{"compound": "CdHgZn2Te4", "space_group": "P3m1", "method": "Stillinger-Weber (force field)", "lowest optical phonon at the zone centre (negative if imaginary) [cm⁻¹]": 32.23}
{"compound": "BiSbSe2S2", "space_group": "Cmc21", "system": "(131) surface", "method": "r2SCAN+rVV10", "surface energy [J/m²]": 0.42}
{"compound": "Hf4GaPb", "space_group": "I422", "method": "MACE-MPA-0 (machine-learned potential)", "lowest optical phonon at the zone centre (negative if imaginary) [cm⁻¹]": 37.68}
{"compound": "GaAlAsP", "space_group": "R3m", "method": "DFT (r2SCAN)", "shear modulus [GPa]": 50.0, "Young's modulus [GPa]": 124, "Poisson ratio": 0.24, "density [g/cm³]": 3.90, "hydrostatic bulk modulus [GPa]": 80.6, "universal anisotropy index": 0.45}
{"compound": "Sr₄FeRuO₈", "space_group": "Cmmm", "method": "hybrid DFT (HSE06)", "sizes of the largest moments within atomic spheres (Fe) [μB]": 3.97, "sizes of the largest moments within atomic spheres (Ru) [μB]": 1.60, "sizes of the largest moments within atomic spheres (O) [μB]": 0.18}
{"compound": "manganese orthostannate", "space_group": "Imma", "method": "r2SCAN+U", "formation energy [eV per atom]": -1.99}
{"compound": "CdZnO₂", "space_group": "Cm", "method": "r2SCAN shifted to the HSE06 gap", "refractive index at long wavelengths": 2.22, "electronic permittivity": 4.91, "refractive index at 589 nm": 2.37, "birefringence at long wavelengths": 0.024, "birefringence at 589 nm": 0.178, "onset of direct absorption at 1 per μm [eV]": 1.52}
{"compound": "RbZn₂Sb₂", "space_group": "I4/mmm", "method": "DFT (PBEsol)", "phonon-limited resistivity at 300 K along the best direction, with spin-orbit coupling [μΩ cm]": 24.10, "ratio of the highest to the lowest resistivity by direction, with spin-orbit coupling": 132.95, "phonon-limited resistivity at 77 K by Ziman's formula, with spin-orbit coupling [μΩ cm]": 8.25, "rise of the phonon-limited resistivity with temperature at 300 K, with spin-orbit coupling [% per K]": 0.340, "Drude lifetime of the electrons at 300 K, with spin-orbit coupling [fs]": 8.7, "plasma energy in PBEsol, with spin-orbit coupling [eV]": 3.95}